First-principles data

[HSE06+SOC] Yb2CdSb2 in Cmc21, mobile electrons: highest power factor over relaxation time (300 K) = 1.7 ×10¹⁰ W/(m K² s), highest power factor over relaxation time (600 K) = 5.7 ×10¹⁰ W/(m K² s), highest power factor over relaxation time (900 K) = 10 ×10¹⁰ W/(m K² s)
[r2SCAN+SOC] Sr(NH2)2 in I41/amd, holes: highest power factor over relaxation time (300 K) = 41 ×10¹⁰ W/(m K² s), highest power factor over relaxation time (600 K) = 68 ×10¹⁰ W/(m K² s), highest power factor over relaxation time (900 K) = 79 ×10¹⁰ W/(m K² s)
[r2SCAN+SOC] As2TeSe2 in C2/m, mobile electrons (remark: The undoped crystal's own electrons and holes change the coefficient by 10 μV/K or more up to 10¹⁹ per cm³ at 900 K, and the second set's often at heavier doping and lower temperature too. Those values hang on the gap, and on giving electrons and holes the same relaxation time. r2SCAN usually makes a gap too narrow. HSE06 gives these bands a gap of 0.91 eV): highest power factor over relaxation time (with a coefficient of at least 100 microvolt per K, 300 K) = 6.4 ×10¹⁰ W/(m K² s), highest power factor over relaxation time (with a coefficient of at least 100 microvolt per K, 600 K) = 16 ×10¹⁰ W/(m K² s)
[HSE06+SOC] BaSnGeO5 in C2/c, holes: highest power factor over relaxation time (300 K) = 13 ×10¹⁰ W/(m K² s), highest power factor over relaxation time (600 K) = 19 ×10¹⁰ W/(m K² s), highest power factor over relaxation time (900 K) = 20 ×10¹⁰ W/(m K² s)
[HSE06+SOC] Ba2Ca2BiAsO in I4mm, hole transport: highest power factor over relaxation time (300 K) = 4.6 ×10¹⁰ W/(m K² s), highest power factor over relaxation time (600 K) = 9.7 ×10¹⁰ W/(m K² s), highest power factor over relaxation time (900 K) = 14 ×10¹⁰ W/(m K² s)
[HSE06+SOC] Be2GeSiP4 in I-4, holes: highest power factor over relaxation time (with a coefficient of at least 100 microvolt per K, 300 K) = 15 ×10¹⁰ W/(m K² s)
[HSE06+SOC] Mg2Cd3Se5 in I-4m2, electrons: highest power factor over relaxation time (300 K) = 1.6 ×10¹⁰ W/(m K² s), highest power factor over relaxation time (600 K) = 4.4 ×10¹⁰ W/(m K² s), highest power factor over relaxation time (900 K) = 7.8 ×10¹⁰ W/(m K² s)
[HSE06+SOC] tantalum mononitride in I41md, hole transport: highest power factor over relaxation time (300 K) = 3.6 ×10¹⁰ W/(m K² s), highest power factor over relaxation time (600 K) = 14 ×10¹⁰ W/(m K² s), highest power factor over relaxation time (900 K) = 32 ×10¹⁰ W/(m K² s)
[r2SCAN+SOC] Cd2TeS in P-4m2, hole transport (remark: The undoped crystal's own electrons and holes change the coefficient by 10 μV/K or more up to 10¹⁸ per cm³ at 900 K, and the second set's often at heavier doping and lower temperature too. Those values hang on the gap, and on giving electrons and holes the same relaxation time. r2SCAN usually makes a gap too narrow. HSE06 gives these bands a gap of 1.15 eV): highest power factor over relaxation time (300 K) = 10 ×10¹⁰ W/(m K² s), highest power factor over relaxation time (600 K) = 38 ×10¹⁰ W/(m K² s), highest power factor over relaxation time (900 K) = 65 ×10¹⁰ W/(m K² s)
[r2SCAN+SOC] Hg3TeSe2 in Cc, hole transport (remark: The undoped crystal's own electrons and holes change the coefficient by 10 μV/K or more up to 10¹⁹ per cm³ at 300 K, up to 10²⁰ at 600 K and up to 10²⁰ at 900 K, and the second set's often at heavier doping and lower temperature too. Those values, of which some even have their sign reversed, hang on the gap, and on giving electrons and holes the same relaxation time. r2SCAN can close a real gap. HSE06 gives these bands a gap of 0.01 eV): highest power factor over relaxation time (with a coefficient of at least 100 microvolt per K, 300 K) = 4.8 ×10¹⁰ W/(m K² s), highest power factor over relaxation time (with a coefficient of at least 100 microvolt per K, 600 K) = 16 ×10¹⁰ W/(m K² s)
[r2SCAN+SOC] Tl2HgSnSe4 in I-42m, mobile electrons (remark: The undoped crystal's own electrons and holes change the coefficient by 10 μV/K or more up to 10¹⁸ per cm³ at 900 K, and the second set's often at heavier doping and lower temperature too. Those values hang on the gap, and on giving electrons and holes the same relaxation time. r2SCAN usually makes a gap too narrow. HSE06 gives these bands a gap of 0.91 eV): highest power factor over relaxation time (300 K) = 12 ×10¹⁰ W/(m K² s), highest power factor over relaxation time (600 K) = 36 ×10¹⁰ W/(m K² s), highest power factor over relaxation time (900 K) = 57 ×10¹⁰ W/(m K² s)
[HSE06+SOC] ZnInAlTeSe3 in P1, electrons: highest power factor over relaxation time (300 K) = 3.5 ×10¹⁰ W/(m K² s), highest power factor over relaxation time (600 K) = 14 ×10¹⁰ W/(m K² s), highest power factor over relaxation time (900 K) = 29 ×10¹⁰ W/(m K² s)
[r2SCAN+SOC] YDS in Pnma, mobile electrons: highest power factor over relaxation time (300 K) = 2.8 ×10¹⁰ W/(m K² s), highest power factor over relaxation time (600 K) = 7.6 ×10¹⁰ W/(m K² s), highest power factor over relaxation time (900 K) = 11 ×10¹⁰ W/(m K² s)
[HSE06+SOC] tetragonal tungstic oxide in P4/ncc, hole transport: highest power factor over relaxation time (300 K) = 46 ×10¹⁰ W/(m K² s), highest power factor over relaxation time (600 K) = 77 ×10¹⁰ W/(m K² s), highest power factor over relaxation time (900 K) = 93 ×10¹⁰ W/(m K² s)
[HSE06+SOC] KSbB2O6 in Cc, hole transport: highest power factor over relaxation time (300 K) = 9.5 ×10¹⁰ W/(m K² s), highest power factor over relaxation time (600 K) = 12 ×10¹⁰ W/(m K² s), highest power factor over relaxation time (900 K) = 12 ×10¹⁰ W/(m K² s)
[r2SCAN+SOC] Mg2ScNbN4 in P2/m, mobile electrons (remark: The undoped crystal's own electrons and holes change the coefficient by 10 μV/K or more up to 10¹⁸ per cm³ at 600 K and up to 10¹⁹ at 900 K, and the second set's often at heavier doping and lower temperature too. Those values hang on the gap, and on giving electrons and holes the same relaxation time. r2SCAN usually makes a gap too narrow. HSE06 gives these bands a gap of 1.08 eV): highest power factor over relaxation time (with a coefficient of at least 100 microvolt per K, 300 K) = 3.2 ×10¹⁰ W/(m K² s), highest power factor over relaxation time (with a coefficient of at least 100 microvolt per K, 600 K) = 11 ×10¹⁰ W/(m K² s), highest power factor over relaxation time (with a coefficient of at least 100 microvolt per K, 900 K) = 24 ×10¹⁰ W/(m K² s)